Simulation summary

monoclinic MoSnO2 in C2/m, monoclinic by MS0 → magnetic moment 0.00 μB per formula unit
Li4Bi3SbSe8 in R-3m by r2SCAN+rVV10 → magnetic moment 0.00 μB per formula unit
tetragonal Mo4Fe in I4/m, tetragonal by AM05+SOC (remark: another spin order may be lower) → magnetic moment 2.39 μB per formula unit
monoclinic BiSbTe3 in P2/m, monoclinic by HSE06+D3 → magnetic moment 0.00 μB per formula unit